Crystal  Space group  Functional  Heyd–Scuseria–Ernzerhof (HSE06) bulk modulus B [GPa]  Shear modulus calculated with the HSE06 hybrid functional [GPa]  Young's modulus E from the HSE06 hybrid functional [GPa]
ZnAl2SiN4  I-42m  HSE06  215  129  323
orthorhombic Nb2AsP  Pmn21  HSE06  154  79  202
ReO3-type UO3  -  HSE06  179  73  192
triclinic AlCoGeO5  P-1  HSE06  247  142  357